Calculated properties

Mg4ZnSSe4 in R3m was studied in r2SCAN, where its conventional cell volume (hexagonal axes, 30 atoms) equals 744.5 Å³.

tetragonal TiNi in #139 was studied in PBEsol, where its volume of the unit cell (Z = 16) equals 417.1 Å³ and its volume per atom equals 13.03 Å³.

rhombohedral Zr$_{3}$Hf$_{2}$CN$_{4}$ in #166 was studied in SevenNet-l3i5 (machine-learned potential), where its unit-cell volume (hexagonal axes) equals 366.5 Å³ and its number of atoms in the cell equals 30.

trigonal Cd$_{3}$Mg$_{3}$S$_{4}$Se$_{2}$ in #156 was studied in r2SCAN0, where its unit cell volume (12 atoms) equals 298.7 Å³.

tetragonal Ni$_{4}$Co$_{4}$Fe in #139 was studied in r2SCAN, where its cell volume V equals 193.1 Å³ and its number of formula units Z equals 2.

Ti2W in P-3m1 was studied in r2SCAN, where its cell volume (Z = 1) equals 49.02 Å³ and its volume per atom equals 16.34 Å³.

Within PBEsol, InGa4P2N2Sb in Imm2 is found to have a unit-cell volume (20 atoms) of 365.2 Å³.

monoclinic Al$_{5}$BO in #5 was studied in r2SCAN, where its unit cell volume equals 499.8 Å³ and its number of formula units Z equals 4.

Within MS2, tetragonal CuCaGeSi$_{2}$ in #107 is found to have a unit cell volume (10 atoms) of 174.3 Å³ and a volume per atom of 17.43 Å³.

Within HSE06, tetragonal Cu$_{2}$ScLiSb$_{2}$ in #115 is found to have a volume of the unit cell (Z = 1) of 115.6 Å³.

tetragonal InAu$_{2}$O$_{4}$ in #88 was studied in SevenNet-0 (machine-learned potential), where its cell volume (28 atoms) equals 356.6 Å³.

tetragonal AlLiGeTe$_{4}$ in #82 was studied in r2SCAN+rVV10, where its conventional cell volume (Z = 2) equals 434.0 Å³.

Cs2SnBrI5 in I4mm was studied in PET-OMAD-S (machine-learned potential), where its unit cell volume (18 atoms) equals 751.5 Å³.

YbAlO3 in Pnma was studied in r2SCAN, where its conventional cell volume (20 atoms) equals 199.2 Å³.

Within HSE06, rhombohedral GaInAsP in #160 is found to have a cell volume V (hexagonal axes) of 291.7 Å³ and a number of atoms in the cell of 12.

Within r2SCAN, cubic CaBa$_{2}$TeO$_{6}$ in #225 is found to have a unit cell volume (Z = 4) of 593.2 Å³.